Computed values

Calculations on Pt₁₄VTa (No. 123) with r2SCAN yield a density of states at the Fermi level with spin-orbit coupling of 0.95 per eV per atom and a cohesive energy with SOC of 5.61 eV per atom.

Calculations on Sn₁₂Ag₄Ca (No. 204) with r2SCAN yield a density of states at the Fermi level with spin-orbit coupling of 0.42 per eV per atom.

Calculations on Al₂Hf₅C₃ (No. 166) with r2SCAN yield a density of states at the Fermi level with spin-orbit coupling of 0.24 per eV per atom and a cohesive energy with SOC of 6.86 eV per atom.

Calculations on InAu₂Mg₂ (No. 127) with r2SCAN yield a density of states at the Fermi level with spin-orbit coupling of 0.27 per eV per atom.

With r2SCAN, we obtain for AlHf₃ (No. 221) a density of states at the Fermi level with spin-orbit coupling of 0.86 per eV per atom and a cohesive energy with SOC of 5.66 eV per atom.

Calculations on Rh₂UB₂C (No. 139) with r2SCAN yield a density of states at the Fermi level with spin-orbit coupling of 0.30 per eV per atom.

Calculations on PtV₂Ti (No. 40) with r2SCAN yield a density of states at the Fermi level with spin-orbit coupling of 0.62 per eV per atom and a cohesive energy with SOC of 5.35 eV per atom.

Calculations on Hf2CrSi2 (P4/mbm) with r2SCAN yield a density of states at the Fermi level with spin-orbit coupling of 0.60 per eV per atom and a cohesive energy with SOC of 5.61 eV per atom.

Calculations on OsAmBa₂O₆ (No. 225) with r2SCAN yield a density of states at the Fermi level with spin-orbit coupling of 0.12 per eV per atom.

With r2SCAN, we obtain for AuY₃ (No. 63) a density of states at the Fermi level with spin-orbit coupling of 0.87 per eV per atom.

With r²SCAN+rVV10, we obtain for SrZrBi (P4/nmm) a density of states at the Fermi level with spin-orbit coupling of 0.33 per eV per atom.

With r²SCAN+rVV10, we obtain for Sr2In2Bi2As (C2/m) a density of states at the Fermi level with spin-orbit coupling of 0.27 per eV per atom.

With r²SCAN+rVV10, we obtain for IrPtBi4 (P2/m) a density of states at the Fermi level with spin-orbit coupling of 0.54 per eV per atom.

Calculations on Al₄W (No. 8) with r2SCAN yield a density of states at the Fermi level with spin-orbit coupling of 0.31 per eV per atom and a cohesive energy with SOC of 4.54 eV per atom.

With r2SCAN, we obtain for InAuHf₂ (No. 123) a density of states at the Fermi level with spin-orbit coupling of 0.68 per eV per atom.

With r2SCAN, we obtain for La3Pt6Zn2 (Im-3m) a density of states at the Fermi level with spin-orbit coupling of 0.50 per eV per atom and a cohesive energy with SOC of 5.10 eV per atom.